r²SCAN run on Y-Ag-Au compound YAgAu in P4/mmm, tetragonal finished: incompressibility = 95 GPa
r²SCAN run on Sc8CoNi2 in C2/m finished: incompressibility = 73 GPa
HSE06 run on magnesium titanium bromide MgTiBr6 in R-3, rhombohedral finished: incompressibility = 22 GPa
r²SCAN run on Mg5Ge3 in I4/mcm finished: incompressibility = 55 GPa
r²SCAN run on lanthanum thorium nitride LaThN2 in R-3m, rhombohedral finished: incompressibility = 155 GPa
r²SCAN run on MgB2C6 in P21/c, monoclinic finished: incompressibility = 155 GPa
r2SCAN+rVV10 run on Sr3Sb2Te2S4 in R-3m, rhombohedral finished: incompressibility = 39 GPa
r²SCAN run on Co-Cu-Sn compound CoCuSn4 in P4/mmm, tetragonal finished: incompressibility = 78 GPa
r²SCAN run on YMgPtAu in F-43m finished: incompressibility = 104 GPa
r²SCAN run on Ba-In compound BaIn2 in Imma, orthorhombic finished: incompressibility = 35 GPa
r²SCAN run on hafnium niobium copper silicide HfNbCu2Si4 in P4mm, tetragonal finished: incompressibility = 158 GPa
r²SCAN run on La-Mg-Ag-Sn compound LaMg2Ag2Sn2 in R-3m, rhombohedral finished: incompressibility = 65 GPa
r²SCAN run on Sc-Ti-Cu compound ScTi2Cu4 in I4/mmm, tetragonal finished: incompressibility = 131 GPa
r2SCAN+D4 run on Bi2SeS2 in R-3m, rhombohedral finished: incompressibility = 32 GPa
r²SCAN run on hafnium silver silicide Hf15AgSi16 in Cm, monoclinic finished: incompressibility = 152 GPa
r²SCAN run on C14 W2Co3Si finished: incompressibility = 315 GPa
r²SCAN run on Mn-Cu compound MnCu in P4/mmm, tetragonal finished: incompressibility = 116 GPa
PET-OMat-S (machine-learned potential) run on ZrTaNi2Au2Al2 in P3m1, trigonal finished: incompressibility = 150 GPa
Stillinger-Weber (force field) run on Cd3ZnSTe3 in R3m finished: incompressibility = 49 GPa
r²SCAN run on Mg-Ir-Pt compound Mg2IrPt in Fm-3m, cubic finished: incompressibility = 150 GPa
r²SCAN run on zinc indium selenide ZnIn4Se5 in P-3m1, trigonal finished: incompressibility = 21 GPa
r2SCAN+rVV10 run on ordered Cs0.5Li0.5Cl in C2/c, monoclinic finished: incompressibility = 18 GPa
r2SCAN+rVV10 run on 4H(a)-tantalum diselenide finished: incompressibility = 47 GPa [experimental value: TaSe2 (phase not stated): bulk modulus 44 GPa]
SevenNet-l3i5 (machine-learned potential) run on PtBi2 (platinum dibismuthide) in C2/m, monoclinic finished: incompressibility = 45 GPa
r2SCAN+rVV10 run on aluminum bismuth phosphide Al2BiP in I-42d, tetragonal finished: incompressibility = 66 GPa
PBEsol run on Ba-Mg-Al compound Ba4MgAl in P4/mmm, tetragonal finished: incompressibility = 14 GPa
r²SCAN run on Ni2RhGe in Fmmm finished: incompressibility = 215 GPa
r²SCAN run on silver indium fluoride Ag5InF8 in C2/m, monoclinic finished: incompressibility = 47 GPa
r2SCAN+U run on calcium tungsten oxide CaW2O6 in C2/m, monoclinic finished: incompressibility = 107 GPa
optB88-vdW run on Al2SiO4(OH)2 in Pnma finished: incompressibility = 155 GPa
r²SCAN run on lanthanum palladium platinum silicide LaPd2PtSi in P4mm, tetragonal finished: incompressibility = 133 GPa
r²SCAN run on SiO2 (silica) in C2/m, monoclinic finished: incompressibility = 100 GPa [experimental value: SiO2 (amorphous): bulk modulus 38 GPa (293 K)]